Calculated properties

- CsNiGaF6 in Imma, orthorhombic: r²SCAN+U distance to the convex hull 0.0 meV per atom, mass density 4.61 g/cc
- La2IrAu3Ge4 in P4mm: DFT (r2SCAN) density of states at the Fermi energy 0.33 per eV per atom